DFT results

crystal	symmetry	functional	result
tetragonal RbCaIBr2	P4mm, No. 99	r2SCAN+rVV10	electron mass (in the ab plane) 0.38 m_e; electron mass (along c) 0.41 m_e
monoclinic Tl2DyBiSe4	P2/m, No. 10	r2SCAN+rVV10	electron mass (at 3° from [101]) 0.15 m_e; electron mass (along b) 0.20 m_e; electron mass (at 9° from [10−1]) 0.82 m_e